| compound | space group | case | functional | remark | result |
|---|---|---|---|---|---|
| Cs₂Cl | I4/mmm | - | vdW-DF3-opt2 | - | volume 52.5 Å³ per atom |
| chalcopyrite AgAlTe₂(101)/chalcopyrite ZnSnSb₂(101), fit 2 | - | - | HSE | this method missed its lab check | valence band step from the substrate to the film -0.65 eV; conduction band step from the substrate to the film 0.95 eV |
| CuInF₄ | P-43m | under 4 GPa | PET-MAD-S 1.6 (machine-learned potential) | - | volume 15.6 Å³ per atom |
| C₆H₉IO₄ | P2₁2₁2₁ | - | r2SCAN+rVV10 | - | hull distance 263 meV/atom; cohesive energy 4.41 eV/atom; calculated density 2.45 g cm⁻³; formation energy with SOC -0.405 eV/atom |
| PrBi₂O₄Cl | P4/mmm | - | r²SCAN | - | Bi–O nearest-neighbor distance 2.24 Å; Pr–O nearest-neighbor distance 2.47 Å; Bi–Cl nearest-neighbor distance 3.42 Å |
| Ta₂NbIn | P4/mmm | - | r²SCAN | - | free-carrier plasma energy without interband screening 3.82 eV; smallest eigenvalue of the unscreened plasma frequency tensor 3.08 eV; lowest bulk plasmon energy 19.23 eV; total solar absorptance of an opaque surface 43 %; VLT (10 nm film) 19 %; energy width ΔE of the hyperbolic window 0.00 eV |
| SrMg₂Rh₂ | P4/mbm | (100) surface plane, slab thickness = 3.9 Å | PET-MAD-S 1.6 (machine-learned potential) | - | surface formation energy 1.17 J/m^2 |
| ordered GaSb₀.₁₂₅As₀.₈₇₅ | F-43m | Si_{Ga}, Wyckoff 16e, x = 0.13, y = 0.13, z = 0.13 | r2SCAN with HSE06 band edges | - | (1+/0) donor level above the valence band 0.91 eV; donor ionization energy (1+/0) 0.01 eV |
| BaCuScSe₃ | Cmcm | temp. 300 K | r²SCAN | - | median group velocity vg of the heat carriers in the most thermally resistive direction 1.7 km s⁻¹; median heat-carrier lifetime in the least thermally conductive direction 16 ps |
| RhPtAgSn | F-43m | - | r²SCAN | - | ε″ (interband, 0.5 eV) 33; ε″ (interband, 0.75 eV) 23; ε″ (interband, 1 eV) 19; ε″ (interband, 1.25 eV) 16; ε″ (interband, 1.5 eV) 15; ε″ (interband, 2 eV) 13 |
| amorphous Ti–O (33.3 at.% Ti and 66.7 at.% O) | - | electrons trapped by the film itself, avg. over sites | HSE | this method failed its lab check; a learned potential made the glass; often metastable | (1-/2-) double acceptor level above the valence band 4.24 eV; (1-/2-) double acceptor level below the conduction band 0.00 eV |
| Au₂CuGa | P4/mmm | - | r²SCAN | - | energy width ΔE of the hyperbolic window 0.00 eV; mean imaginary dielectric constant ε₂ due to interband transitions at wavelengths of 800 to 2500 nm 22 |